Simulation summary

Crystal  Space group  Functional  min. optical phonon freq. (Γ point) [cm-1]  Maximum phonon frequency ω_max at the Gamma point (no NAC) [cm-1]
ordered In0.5Al0.5BO3  R-3  HSE06  199  1277